Hg5S3Te2 (space group R3m); DFT-PBEsol (remark: without LO-TO splitting); top zone-centre optical mode 268 cm^-1